Computed values

Formula & Symmetry & Functional & Result \\
\hline
HfFe4Zn & F-43m, No. 216 & r2SCAN & Im ε_inter at ħω = 0.5 eV 78; Im ε_inter at ħω = 0.75 eV 88; Im ε_inter at ħω = 1 eV 47; Im ε_inter at ħω = 1.25 eV 38; Im ε_inter at ħω = 1.5 eV 30; Im ε_inter at ħω = 2 eV 19 \\
NbAuAl & I4mm, No. 107 & r2SCAN & Im ε_inter at ħω = 3 eV 15; Im ε_inter at ħω = 5 eV 12 \\